First-principles data

Task: estimate the r2SCAN meta-GGA result for YZr3 in Cmcm.
Answer: second-order elastic constant C11 136 GPa, second-order elastic constant C12 45.1 GPa, second-order elastic constant C13 46.8 GPa, second-order elastic constant C22 138 GPa, second-order elastic constant C23 47.9 GPa and second-order elastic constant C33 146 GPa

Q: What does r2SCAN+rVV10 give for AcBrCl2 in Pm?
A: The second-order elastic constant C44 is 24.6 GPa, the second-order elastic constant C55 is 12.0 GPa, the second-order elastic constant C66 is 24.3 GPa, the second-order elastic constant C15 is 0.5 GPa, the second-order elastic constant C25 is 0.7 GPa and the second-order elastic constant C35 is 0.7 GPa.

Task: estimate the r2SCAN meta-GGA result for La₄RuAg₂ in C2/m.
Answer: second-order elastic constant C11 56.9 GPa, second-order elastic constant C12 48.4 GPa, second-order elastic constant C13 25.7 GPa, second-order elastic constant C22 70.8 GPa, second-order elastic constant C23 44.7 GPa and second-order elastic constant C33 43.8 GPa

Task: estimate the r2SCAN+rVV10 result for MgCdTe₂ in P4̄m2.
Answer: second-order elastic constant C11 62.3 GPa, second-order elastic constant C12 24.5 GPa, second-order elastic constant C13 35.1 GPa, second-order elastic constant C33 49.9 GPa, second-order elastic constant C44 18.8 GPa and second-order elastic constant C66 8.0 GPa

Q: What does r2SCAN meta-GGA give for CaCu in P2₁/m?
A: The second-order elastic constant C11 is 58.1 GPa, the second-order elastic constant C12 is 29.3 GPa, the second-order elastic constant C13 is 25.9 GPa, the second-order elastic constant C22 is 74.0 GPa, the second-order elastic constant C23 is 29.3 GPa and the second-order elastic constant C33 is 61.8 GPa.

Task: estimate the r2SCAN meta-GGA result for La₂Pt₃AuZn₄ in P4̄m2.
Answer: second-order elastic constant C11 118 GPa, second-order elastic constant C12 95.4 GPa, second-order elastic constant C13 114 GPa, second-order elastic constant C33 136 GPa, second-order elastic constant C44 26.2 GPa and second-order elastic constant C66 0.6 GPa

Q: What does r2SCAN+rVV10 give for Hg3Te2Cl2 in I213?
A: The second-order elastic constant C11 is 37.8 GPa, the second-order elastic constant C12 is 18.4 GPa and the second-order elastic constant C44 is 8.3 GPa.

Task: estimate the r2SCAN meta-GGA result for Ti₅Ru₆Sn in Immm.
Answer: second-order elastic constant C11 381 GPa, second-order elastic constant C12 131 GPa, second-order elastic constant C13 173 GPa, second-order elastic constant C22 425 GPa, second-order elastic constant C23 128 GPa and second-order elastic constant C33 379 GPa

Task: estimate the r2SCAN meta-GGA result for Sc₂PtGe in P2₁/m.
Answer: second-order elastic constant C46 3.7 GPa

Task: estimate the r2SCAN meta-GGA result for Y₄RuIr₂ in R3̄m.
Answer: second-order elastic constant C11 153 GPa, second-order elastic constant C12 77.5 GPa, second-order elastic constant C13 85.9 GPa, second-order elastic constant C33 140 GPa, second-order elastic constant C44 57.0 GPa and second-order elastic constant C14 19.9 GPa

Q: What does r2SCAN+rVV10 give for C₆H₁₈I₄N₂Pb in P2₁/c?
A: The second-order elastic constant C44 is 8.1 GPa, the second-order elastic constant C55 is 8.7 GPa, the second-order elastic constant C66 is 6.8 GPa, the second-order elastic constant C15 is -2.7 GPa, the second-order elastic constant C25 is -0.2 GPa and the second-order elastic constant C35 is -1.1 GPa.

Task: estimate the r2SCAN meta-GGA result for copper disulfide in Pnnm.
Answer: second-order elastic constant C44 38.1 GPa, second-order elastic constant C55 23.1 GPa and second-order elastic constant C66 58.6 GPa

Task: estimate the r2SCAN meta-GGA result for Sr₂Pd₂Ga₃ in C2/m.
Answer: second-order elastic constant C44 41.8 GPa, second-order elastic constant C55 13.2 GPa, second-order elastic constant C66 7.0 GPa, second-order elastic constant C15 -11.0 GPa, second-order elastic constant C25 4.9 GPa and second-order elastic constant C35 4.1 GPa

Task: estimate the r2SCAN meta-GGA result for MgRu2Ge2 in P4/mbm.
Answer: second-order elastic constant C11 230 GPa, second-order elastic constant C12 194 GPa, second-order elastic constant C13 92.0 GPa, second-order elastic constant C33 370 GPa, second-order elastic constant C44 68.0 GPa and second-order elastic constant C66 54.8 GPa

Q: What does r2SCAN meta-GGA give for NiAuF in Pmn2₁?
A: The second-order elastic constant C11 is 140 GPa, the second-order elastic constant C12 is 40.8 GPa, the second-order elastic constant C13 is 52.3 GPa, the second-order elastic constant C22 is 124 GPa, the second-order elastic constant C23 is 47.4 GPa and the second-order elastic constant C33 is 76.4 GPa.

Q: What does r2SCAN meta-GGA give for Pd₂AuBi in Fm3̄m?
A: The second-order elastic constant C11 is 144 GPa, the second-order elastic constant C12 is 127 GPa and the second-order elastic constant C44 is 41.4 GPa.